First-principles data

MnNi15Zn4 (space group P4/mmm, no. 123) by r²SCAN+SOC → spin magnetisation 0.56 T
B2 TiCo (space group Pm-3m, no. 221), neutral Co-site vacancy (V_Co), cobalt chemical potential at its upper limit by r²SCAN → defect formation energy 1.98 eV
LaTe(100)/Ag2SeO4(111) by r²SCAN+rVV10 with HSE06 band edges (remark: this method failed a lab check: a barrier's change between two metals on one substrate) → electron barrier -0.212 eV, hole barrier 2.25 eV
Ni3C(11-23)/InNbO4(010) by r²SCAN+rVV10 with HSE06 band edges (remark: this method failed a lab check: a barrier's change between two metals on one substrate) → electron barrier 1.28 eV, hole barrier 3.59 eV
K2AgPuCl6 (space group P21/c, no. 14) by r²SCAN+U → energy above hull 30 meV/atom, density 3.71 g/cm³
AlSb (space group F-43m), Mg on Al's site, in the growth that favours it most by r²SCAN+rVV10 with HSE06 band edges → formation energy with Fermi level at valence band top (charge 0) 1.03 eV, formation energy with Fermi level at valence band top (charge -1) 1.09 eV
RhGaAl4 (space group I41/amd) by r²SCAN → plasma frequency 5.54 eV, rms Fermi velocity 8.37 ×10⁵ m/s, resistivity times mean free path 14.5 ×10⁻¹⁶ Ω m², lowest plasma frequency 5.44 eV, highest plasma frequency 5.74 eV, resistivity times mean free path along best axis 13.8 ×10⁻¹⁶ Ω m²
C13H10O4S2 (space group P21/m) by r²SCAN+rVV10 → energy above hull 246 meV/atom, cohesive energy 5.08 eV/atom, density 1.65 g/cm³